First-principles data

Compound  Space group  Theory  Remark  Result
Hf4BN2  Cmcm  r2SCAN  metallic, and in good metals electrons carry most of the heat  electronic contribution to the thermal conductivity at 300 K (Wiedemann–Franz law) 15 W m⁻¹ K⁻¹; Pugh ratio (K/G) 1.68; speed of sound (longitudinal) 5.47 km/s; transverse sound velocity 3.15 km/s; average acoustic velocity 3.50 km/s; θD 436 K; theoretical minimum κL 1.1 W m⁻¹ K⁻¹
Ho2NiAs2  P63/mmc  r2SCAN  metallic, and in good metals electrons carry most of the heat  electronic contribution to the thermal conductivity at 300 K (Wiedemann–Franz law) 11 W m⁻¹ K⁻¹; Pugh ratio (K/G) 1.89; speed of sound (longitudinal) 4.50 km/s; transverse sound velocity 2.50 km/s; average acoustic velocity 2.79 km/s; θD 305 K; theoretical minimum κL 0.71 W m⁻¹ K⁻¹
Mo2RhIr  Pmm2  r2SCAN  metallic, and in good metals electrons carry most of the heat  Wiedemann–Franz estimate of the electron thermal conductivity in PBEsol at 300 K 68 W m⁻¹ K⁻¹; Pugh ratio (K/G) 1.92; speed of sound (longitudinal) 6.15 km/s; transverse sound velocity 3.41 km/s; average acoustic velocity 3.80 km/s; θD 463 K; theoretical minimum κL 1.2 W m⁻¹ K⁻¹
Cu3Au-type TiIr3  -  r2SCAN  metallic, and in good metals electrons carry most of the heat  electronic contribution to the thermal conductivity at 300 K (Wiedemann–Franz law) 55 W m⁻¹ K⁻¹; Pugh ratio (K/G) 1.74; speed of sound (longitudinal) 5.58 km/s; transverse sound velocity 3.18 km/s; average acoustic velocity 3.54 km/s; θD 434 K; theoretical minimum κL 1.1 W m⁻¹ K⁻¹